Calculated properties

## Fe3Ag2TeO8 (space group P-1)
r2SCAN results
remark: another spin order may be lower
total spin moment: 4.14 μB per formula unit

## K2HgZn3F12 (space group C2/m)
r2SCAN results
total spin moment: 1.79 μB per formula unit